Calculated properties

## NdCu3Ga4O12 (Im-3)
r²SCAN+U results
unit cell volume: 393.6 Å³
number of atoms in the cell: 40
volume per atom: 9.840 Å³